Computed values

Within r²SCAN+U and HSE06, Co2 Na4 O5 Rb2 (P42/mnm, No. 136) is found to have a vibrational frequency with the highest IR intensity of 612 cm^-1, a maximum IR mode intensity of 1464 km/mol, a ΣI_IR of 4719 km/mol and a highest polar LO phonon frequency of 716 cm^-1.
SrLaON (Pmma) (at 300 K) was studied in DFT (r2SCAN), where its a-axis phonon thermal conductivity κph equals 15 W/(m·K), its κ_lat (b axis) equals 8.8 W/(m·K) and its LTC along the c-axis equals 8.1 W/(m·K).
Al5 Ni2 Pt2 Rh1 (P4/mmm, No. 123) was studied in DFT-PBEsol, where its volume per atom equals 13 A^3/atom.
Al1 Te2 (P-1, No. 2) was studied in HSE06+D3, where its calculated min. direct gap equals 1.008 eV, its modulus of rigidity (Hill average) equals 9.15 GPa, its Young's modulus (Voigt–Reuss–Hill average) equals 22.38 GPa and its polycrystalline Poisson's ratio ν (Hill average) equals 0.223.
Within r²SCAN+U, Fe1 O6 Sr2 V1 (P4/mmm, No. 123) is found to have a DOS at EF of 0.10 per eV per atom.
BaMn2O4 (I41/a) was studied in DFT (r2SCAN), where its compression modulus equals 111 GPa.
As1 Nb1 Si1 (P4/nmm, No. 129) (on the lattice of NbSiSb) was studied in DFT-PBEsol (remark: without LO-TO splitting), where its maximum zone-center phonon frequency (no LO-TO splitting) equals 335 cm^-1.
A Ba monovacancy (VBa) in rock-salt BaS (Fm-3m, No. 225) was studied in r²SCAN+rVV10 with HSE06 band edges (remark: further charges may be stable), where its ZPL (e⁻ capture at q = +2) equals 2.06 eV, its Franck-Condon shift dFC for capture of an electron by a center of charge +2 equals 1.33 eV, its average phonon energy ⟨ħω⟩ for electron trapping at a defect of charge +2 equals 20 meV, its Huang–Rhys factor S (lower bound, electron capture, q = +2) equals 68.2, its classical barrier for electron capture by multiphonon emission at a center of charge +2 equals 0.10 eV and its peak emission energy Eem for electron capture at charge +2 (if radiative) equals 0.72 eV.